First-principles data

C₁₀H₁₈N₄O₃ (#63) by r2SCAN+rVV10 -> electron density of states mass 8.3 m_e, effective density of conduction states at 300 K 6e+20 per cm³, distance to the next conduction band 0.00 eV, hole mass 2.3 m_e, hole density of states mass 9.3 m_e, effective density of valence states at 300 K 7.1e+20 per cm³
Rb₂TlPaTe₄ (#10) by r2SCAN+rVV10 -> electron density of states mass 15 m_e, effective density of conduction states at 300 K 1.5e+21 per cm³, distance to the next conduction band 0.00 eV, hole mass 0.76 m_e, hole density of states mass 0.93 m_e, effective density of valence states at 300 K 2.2e+19 per cm³
KLiZrO3 (Cmcm) by r2SCAN -> electron density of states mass 2.7 m_e, effective density of conduction states at 300 K 1.1e+20 per cm³, distance to the next conduction band 1.09 eV, hole mass 4.0 m_e, hole density of states mass 13 m_e, effective density of valence states at 300 K 1.1e+21 per cm³
Na₃AcBi₂S₆ (#12) by r2SCAN+rVV10 -> electron density of states mass 1.8 m_e, effective density of conduction states at 300 K 6.2e+19 per cm³, distance to the next conduction band 0.47 eV, hole mass 1.1 m_e, hole density of states mass 3.6 m_e, effective density of valence states at 300 K 1.7e+20 per cm³
Rb₂NpSnSe₄ (#10) by r2SCAN+rVV10 -> electron density of states mass 9.4 m_e, effective density of conduction states at 300 K 7.2e+20 per cm³, distance to the next conduction band of its spin 0.00 eV, hole mass 0.82 m_e, hole density of states mass 1.1 m_e, effective density of valence states at 300 K 2.8e+19 per cm³
CaSn₄Te₅ (#71) by r2SCAN+rVV10 -> electron density of states mass 0.62 m_e, effective density of conduction states at 300 K 1.2e+19 per cm³, distance to the next conduction band 0.00 eV, hole mass 0.090 m_e, hole density of states mass 0.14 m_e, effective density of valence states at 300 K 1.4e+18 per cm³
LiCl₂ (#2) by r2SCAN+rVV10 -> electron density of states mass 11 m_e, effective density of conduction states at 300 K 9.2e+20 per cm³, distance to the next conduction band 3.96 eV, hole mass 2.1 m_e, hole density of states mass 6.9 m_e, effective density of valence states at 300 K 4.5e+20 per cm³
RbCdPuTe₃ (#63) by r2SCAN+rVV10 -> electron density of states mass 4.7 m_e, effective density of conduction states at 300 K 2.6e+20 per cm³, distance to the next conduction band of its spin 0.01 eV, distance to the conduction bottom of the other spin 1.20 eV, hole mass 0.62 m_e, hole density of states mass 0.42 m_e
GdLu3S6 (P21/m) by r2SCAN -> electron density of states mass 0.54 m_e, effective density of conduction states at 300 K 9.9e+18 per cm³, distance to the next conduction band of its spin 0.58 eV, distance to the conduction bottom of the other spin 0.19 eV, hole mass 0.68 m_e, hole density of states mass 0.91 m_e
C₁₂H₁₈O₂S (#2) by r2SCAN+rVV10 -> electron density of states mass 7.2 m_e, effective density of conduction states at 300 K 4.8e+20 per cm³, distance to the next conduction band 0.03 eV, hole mass 14 m_e, hole density of states mass 8.3 m_e, effective density of valence states at 300 K 6e+20 per cm³
MnGeO4 (Cmmm) by r2SCAN+U -> electron density of states mass 0.55 m_e, effective density of conduction states at 300 K 1e+19 per cm³, distance to the next conduction band of its spin 0.95 eV, hole mass 1.6 m_e, hole density of states mass 1.5 m_e, effective density of valence states at 300 K 4.8e+19 per cm³
Zn2MnSe3 (Cc) by r2SCAN -> electron density of states mass 0.22 m_e, effective density of conduction states at 300 K 2.6e+18 per cm³, distance to the next conduction band of its spin 0.57 eV, hole mass 1.4 m_e, hole density of states mass 2.5 m_e, effective density of valence states at 300 K 1e+20 per cm³
Pb4Zr3TiO12 (Cm) by r2SCAN -> electron density of states mass 0.88 m_e, effective density of conduction states at 300 K 2.1e+19 per cm³, distance to the next conduction band 0.06 eV, hole mass 0.92 m_e, hole density of states mass 1.5 m_e, effective density of valence states at 300 K 4.7e+19 per cm³
BaSrHfZrO6 (P21) by r2SCAN -> electron density of states mass 0.89 m_e, effective density of conduction states at 300 K 2.1e+19 per cm³, distance to the next conduction band 0.00 eV, hole mass 3.0 m_e, hole density of states mass 8.1 m_e, effective density of valence states at 300 K 5.8e+20 per cm³
HfNbO₄ (#109) by r2SCAN -> electron density of states mass 2.9 m_e, effective density of conduction states at 300 K 1.2e+20 per cm³, distance to the next conduction band of its spin 0.11 eV, hole mass 3.1 m_e, hole density of states mass 10 m_e, effective density of valence states at 300 K 8.1e+20 per cm³
RaMnOsO6 (C2) by r2SCAN+U -> electron density of states mass 7.0 m_e, effective density of conduction states at 300 K 4.7e+20 per cm³, distance to the next conduction band of its spin 0.22 eV, hole mass 6.6 m_e, hole density of states mass 10 m_e, effective density of valence states at 300 K 7.9e+20 per cm³
MgPt(BO₃)₂ (#148) by r2SCAN -> electron density of states mass 11 m_e, effective density of conduction states at 300 K 9.2e+20 per cm³, distance to the next conduction band 0.13 eV, hole mass 2.2 m_e, hole density of states mass 7.7 m_e, effective density of valence states at 300 K 5.4e+20 per cm³
Ba4SnF10 (I4/m) by r2SCAN -> electron density of states mass 2.1 m_e, effective density of conduction states at 300 K 7.5e+19 per cm³, distance to the next conduction band 0.27 eV, hole mass 7.1 m_e, hole density of states mass 13 m_e, effective density of valence states at 300 K 1.2e+21 per cm³
Li₂W(PO₄)₂ (#14) by r2SCAN+U -> electron density of states mass 4.2 m_e, effective density of conduction states at 300 K 2.2e+20 per cm³, distance to the next conduction band of its spin 0.05 eV, distance to the conduction bottom of the other spin 0.99 eV, hole mass 5.1 m_e, hole density of states mass 3.9 m_e
Rb₂HoBiSe₄ (#10) by r2SCAN+rVV10 -> electron density of states mass 0.48 m_e, effective density of conduction states at 300 K 8.3e+18 per cm³, distance to the next conduction band 0.64 eV, hole mass 0.89 m_e, hole density of states mass 1.8 m_e, effective density of valence states at 300 K 6.3e+19 per cm³
Rb₂ThBr₄F₂ (#12) by r2SCAN+rVV10 -> electron density of states mass 2.8 m_e, effective density of conduction states at 300 K 1.1e+20 per cm³, distance to the next conduction band 0.09 eV, hole mass 1.6 m_e, hole density of states mass 2.6 m_e, effective density of valence states at 300 K 1e+20 per cm³
Ba5Bi3O (I4/mcm) by r2SCAN+rVV10 -> electron density of states mass 4.4 m_e, effective density of conduction states at 300 K 2.3e+20 per cm³, distance to the next conduction band of its spin 0.00 eV, hole mass 1.0 m_e, hole density of states mass 2.5 m_e, effective density of valence states at 300 K 1e+20 per cm³
BaYCuTe₂Se (#63) by r2SCAN+rVV10 -> electron density of states mass 0.51 m_e, effective density of conduction states at 300 K 9.1e+18 per cm³, distance to the next conduction band 0.50 eV, hole mass 0.55 m_e, hole density of states mass 0.62 m_e, effective density of valence states at 300 K 1.2e+19 per cm³
CuIrTaO₆ (#102) by r2SCAN -> electron density of states mass 2.2 m_e, effective density of conduction states at 300 K 8.1e+19 per cm³, distance to the next conduction band of its spin 0.05 eV, hole mass 4.5 m_e, hole density of states mass 7.4 m_e, effective density of valence states at 300 K 5e+20 per cm³